Calculated properties

Calculations on Zn₂GeCl₆ (Pna2₁) with HSE06 yield a net magnetic moment of 0.00 μB per formula unit.
Calculations on HfV₂S₂Se₃Te (Cm) with HSE06+D3(BJ) (remark: another spin order may be lower) yield a magnetic moment of 2.66 μB per formula unit.
Calculations on CsHgP (cesium mercury phosphide) (Cmcm) with r2SCAN+rVV10 yield a net moment per formula unit of 0.00 μB.
Calculations on VCo₂PdN (vanadium cobalt palladium nitride) (P4/mmm) with GGA-PBEsol (remark: another spin order may be lower) yield a net moment of 1.53 μB/formula unit.
With r²SCAN, we obtain for wurtzite-derived orthorhombic ZnSnN₂ (Pna2₁) a total spin moment per formula unit of 0.00 μB.
Calculations on MnFe₃SiSe₂Cl₂ (P3m1) with r²SCAN (remark: the magnetic order is undecided) yield a net moment of 11.91 μB/formula unit.
With r2SCAN+U+rVV10, we obtain for Cs₂LiMn₃Cl₁₂ (cesium lithium manganese chloride) (C2/m) a net moment of 12.00 μB/formula unit.
With HSEsol, we obtain for Be5Ga4B6S20 (I-4) a net moment per formula unit of 0.00 μB.
With r²SCAN, we obtain for Zr₅FeSb₃ (zirconium iron antimonide) (P6₃/mcm) a magnetic moment of 0.00 μB per formula unit.
Calculations on ScPdSi (scandium palladium silicide) (Pnma) with r²SCAN yield a net moment of 0.00 μB per formula unit.
Calculations on intermetallic Mn₂FeGa (Imm2) with r²SCAN yield a total magnetic moment of 0.00 μB per formula unit.
Calculations on Ca2V3O8 (C2/m) with r2SCAN+U+rVV10 (remark: the magnetic order is undecided) yield a total magnetic moment of 3.00 μB per formula unit.
Calculations on CrRh4NiGa2 (P4/mmm) with r²SCAN yield a net moment per formula unit of 5.10 μB.
Calculations on BeSnN₂ (beryllium tin nitride) (P2₁) with r2SCAN+rVV10 yield a total spin moment of 0.00 μB per formula unit.
Calculations on intermetallic RuNi₅Cu₂ (Immm) with GGA-PBEsol (remark: another spin order may be lower) yield a net moment of 1.62 μB/formula unit.
With GGA-PBEsol, we obtain for Li14Mn2O9 (P-3) (remark: another spin order may be lower) a total magnetic moment of 10.0 μB/formula unit.
With r2SCAN+U+rVV10, we obtain for rhombohedral BiFeO3 (R3c) a total magnetic moment of 0.00 μB per formula unit.
Calculations on GdBO₃ (Pm-3m) with r²SCAN yield a net moment of 0.00 μB/formula unit.
Calculations on intermetallic Ba₂Mg₂Al₁₅ (R-3m) with r2SCAN+rVV10 yield a total spin moment of 0.00 μB per formula unit.
With HSE06, we obtain for Na6PbO5 (I4mm) a magnetic moment of 0.00 μB per formula unit.
With r2SCAN+U, we obtain for YCu2F6 (C2/m) a net moment of 1.00 μB per formula unit.
Calculations on NiBr₂ (nickel bromide) (P-3m1) with HSE03 (remark: another spin order may be lower) yield a magnetic moment per formula unit of 2.00 μB.
Calculations on intermetallic ZrNb (P4/nmm) with r²SCAN yield a magnetic moment of 0.00 μB/formula unit.
With GGA-PBEsol, we obtain for C40 VSi₂ a net moment of 0.00 μB/formula unit.
With r2SCAN+U+rVV10, we obtain for Rb2MnBr4 (I4/mmm) a net moment per formula unit of 0.00 μB.
With r²SCAN, we obtain for Ti2CoCu (P4mm) (remark: another spin order may be lower) a total magnetic moment per formula unit of 1.06 μB.
With r2SCAN+rVV10, we obtain for CaGa₂Se₄ (calcium gallium selenide) (I-4) a magnetic moment per formula unit of 0.00 μB.
Calculations on Fe2CoB2 (P4/mbm) with r²SCAN yield a net magnetic moment of 6.23 μB/formula unit.
With r²SCAN, we obtain for MgNi₂Sc₇ON₇H₂ (Pmmm) a total magnetic moment per formula unit of 0.00 μB.
Calculations on Nb₃Mn₃ZnSi₂ (niobium manganese zinc silicide) (P-62c) with r²SCAN yield a net moment of 8.28 μB/formula unit.
Calculations on scheelite LaNbO₄ with HSE06 yield a total magnetic moment per formula unit of 0.00 μB.
Calculations on RuCo5 (Amm2) with WC yield a magnetic moment of 6.63 μB per formula unit.